DFT results

ilmenite-type NbLiO$_3$ [R$\bar{3}$, rhombohedral], Ho substitutional on Li / r2SCAN with HSE06 band edges (remark: further charges may be stable; 4f levels left out) / (2+/0) charge transition level above the VBM: 4.32 eV
wurtzite AlN, C substitutional on Al / r2SCAN with HSE06 band edges / (1+/0) charge transition level above the VBM: 3.89 eV / (1+/0) charge transition level below the CBM: 1.71 eV / (0/1-) charge transition level above the VBM: 4.13 eV / (0/1-) charge transition level below the CBM: 1.46 eV
MoMg$_3$N$_4$ [Pmn2$_1$, orthorhombic], Nb substitutional on Mo / DD-RSH-CAM (remark: further charges may be stable) / (3+/0) charge transition level above the VBM: 1.01 eV / (3+/0) charge transition level below the CBM: 4.10 eV / (0/1-) charge transition level above the VBM: 1.16 eV / (0/1-) charge transition level below the CBM: 3.95 eV
NaKTe [Pnma, orthorhombic], H in an interstitial position / DD-RSH-CAM / (1+/1-) charge transition level above the VBM: 2.21 eV / (1+/1-) charge transition level below the CBM: 1.59 eV
TiSrN$_2$ [P4/nmm, tetragonal], Li substitutional on Sr / r2SCAN with HSE06 band edges / (0/1-) charge transition level above the VBM: 0.01 eV / (0/1-) charge transition level below the CBM: 1.94 eV
Sr2CaO3 [P-3m1], Cl on O's site, site 2d at 1/3 2/3 0.85 / r2SCAN with HSE06 band edges / (1+/0) charge transition level above the VBM: 4.84 eV / (1+/0) charge transition level below the CBM: 0.03 eV
HgCu$_2$SiTe$_2$S$_2$ [C2, monoclinic], Si-site vacancy / r2SCAN with HSE06 band edges / (2+/0) charge transition level above the VBM: 0.16 eV / (2+/0) charge transition level below the CBM: 0.85 eV / (0/2-) charge transition level above the VBM: 0.64 eV / (0/2-) charge transition level below the CBM: 0.37 eV
wurtzite MgSe [P63mc], Ce on Mg's site / r2SCAN+rVV10 with HSE06 band edges (remark: further charges may be stable) / (2+/1+) charge transition level above the VBM: 0.26 eV / (2+/1+) charge transition level below the CBM: 3.42 eV / (1+/0) charge transition level above the VBM: 3.34 eV / (1+/0) charge transition level below the CBM: 0.35 eV
ordered Mg$_{0.125}$Cd$_{0.875}$Te [F$\bar{4}$3m, cubic], Li substitutional on Cd, at (x, y, z) = (0.0, 0.25, 0.25), Wyckoff 24g / HSE / (0/1-) charge transition level above the VBM: 0.09 eV / (0/1-) charge transition level below the CBM: 1.67 eV
SnAg$_2$BaSe$_4$ [I222, orthorhombic], Ba-site vacancy / HSE / (0/1-) charge transition level above the VBM: 0.03 eV / (0/1-) charge transition level below the CBM: 0.83 eV / (1-/2-) charge transition level above the VBM: 0.13 eV / (1-/2-) charge transition level below the CBM: 0.74 eV
Ag2In2TeSe3 [C2], In on Ag's site / r2SCAN+rVV10 with HSE06 band edges (remark: further charges may be stable) / (2+/1+) charge transition level above the VBM: 0.88 eV / (2+/1+) charge transition level below the CBM: 0.05 eV / (1+/0) charge transition level above the VBM: 0.89 eV / (1+/0) charge transition level below the CBM: 0.03 eV
TiAs$_2$O$_7$ [C2/c, monoclinic], H in an interstitial position / DD-RSH-CAM / (1+/0) charge transition level above the VBM: 4.28 eV
MgCu$_2$SiTe$_4$ [I$\bar{4}$2m, tetragonal], Ho substitutional on Cu / HSE (remark: further charges may be stable; 4f levels left out) / (2+/1+) charge transition level above the VBM: 0.72 eV / (2+/1+) charge transition level below the CBM: 0.84 eV / (1+/0) charge transition level above the VBM: 0.82 eV / (1+/0) charge transition level below the CBM: 0.74 eV
TiAl$_4$O$_8$ [C2/m, monoclinic], O interstitial / r2SCAN with HSE06 band edges / (2+/1+) charge transition level above the VBM: 0.77 eV / (2+/1+) charge transition level below the CBM: 3.41 eV / (1+/0) charge transition level above the VBM: 1.57 eV / (1+/0) charge transition level below the CBM: 2.60 eV / (0/2-) charge transition level above the VBM: 2.42 eV / (0/2-) charge transition level below the CBM: 1.75 eV
SnMgN$_2$ [I$\bar{4}$2d, tetragonal], Sn interstitial / r2SCAN with HSE06 band edges (remark: further charges may be stable) / (1+/0) charge transition level above the VBM: 2.15 eV / (1+/0) charge transition level below the CBM: 0.03 eV
ZnAg$_2$SiTe$_4$ [I$\bar{4}$, tetragonal], Zn-site vacancy / r2SCAN+rVV10 with HSE06 band edges (remark: further charges may be stable) / (1-/2-) charge transition level above the VBM: 0.29 eV / (1-/2-) charge transition level below the CBM: 1.27 eV